Computed values

crystal  symmetry  case  method  remark  avg. dopant–NN distance (4 neighbors) [Å]
Sr5Pb3F  Fmmm  P substituting for F, 1 in 4  r2SCAN  doubtful: a label or description may not fit the structure that was computed  2.883